| crystal | symmetry | functional | remark | result |
|---|---|---|---|---|
| Co2ICl3 | C2 | r2SCAN | - | largest atomic moment 2.43 μB; magnetisation 0.00 T; lead of parallel spins over the best other order -35 meV per magnetic atom |
| U2Si (uranium silicide) | P-3m1 | r2SCAN | the magnetic order is undecided | largest atomic moment 0.52 μB; magnetisation 0.00 T; size of the spin polarisation at Fermi level 0.0 %; lead of parallel spins over the best other order -3 meV per magnetic atom |
| Sc2RhBr2 | I4/mmm | r2SCAN+rVV10 | the magnetic order is undecided | largest atomic moment 0.07 μB; magnetisation 0.02 T; size of the spin polarisation at Fermi level 12 %; lead of parallel spins over the best other order 0.6 meV per magnetic atom |
| NiPd2Zn intermetallic | P4/mmm | r2SCAN | - | largest atomic moment 0.98 μB; magnetisation 0.24 T; size of the spin polarisation at Fermi level 67 %; lead of parallel spins over the best other order 5 meV per magnetic atom |
| FeOs | Pm-3m | r2SCAN | - | largest atomic moment 2.84 μB; magnetisation 0.00 T; size of the spin polarisation at Fermi level 0.0 %; lead of parallel spins over the best other order -125.4 meV per magnetic atom |
| AgMnP2S6 | C2 | r2SCAN+rVV10 | - | largest atomic moment 3.85 μB; magnetisation 0.00 T; lead of parallel spins over the best other order -3 meV per magnetic atom |
| CeBr3 | P63/m | r2SCAN | - | largest atomic moment 1.00 μB |
| MnCo2B4 (manganese cobalt boride) | Immm | r2SCAN | - | largest atomic moment 2.41 μB; magnetisation 0.00 T; size of the spin polarisation at Fermi level 0.0 %; lead of parallel spins over the best other order -82 meV per magnetic atom |
| potassium ozonide (KO3) | Imm2 | HSE06 | - | largest atomic moment 0.30 μB; magnetisation 0.00 T; lead of parallel spins over the best other order 0.0 meV per magnetic atom |
| Co2MoGa intermetallic | Fm-3m | r2SCAN | - | largest atomic moment 1.33 μB; magnetisation 0.69 T; size of the spin polarisation at Fermi level 97 %; lead of parallel spins over the best other order 115 meV per magnetic atom |
| DyRh4Tl3 intermetallic | Im-3m | r2SCAN | 4f moments left out; the magnetic order is undecided | largest atomic moment 0.12 μB; magnetisation 0.04 T; size of the spin polarisation at Fermi level 23 %; lead of parallel spins over the best other order 2 meV per magnetic atom |
| GdPt2Pb intermetallic | P6_3/mmc | PBE | - | largest atomic moment 6.96 μB; magnetisation 0.00 T; size of the spin polarisation at Fermi level 0.0 %; lead of parallel spins over the best other order -2 meV per magnetic atom |
| R-phase nickel titanium | P-3 | r2SCAN | - | largest atomic moment 0.33 μB; size of the spin polarisation at Fermi level 28 % |
| CsOs2O6 | Fd-3m | r2SCAN | - | largest atomic moment 0.65 μB; magnetisation 0.00 T; size of the spin polarisation at Fermi level 0.0 %; lead of parallel spins over the best other order -52 meV per magnetic atom |
| RbCoMn2O4 | I-4 | r2SCAN | - | largest atomic moment 3.93 μB; magnetisation 0.64 T; lead of parallel spins over the best other order -122 meV per magnetic atom |
| BaVMnH6 (barium vanadium manganese hydride) | Ima2 | r2SCAN | - | largest atomic moment 3.54 μB; magnetisation 0.00 T; lead of parallel spins over the best other order -259.3 meV per magnetic atom |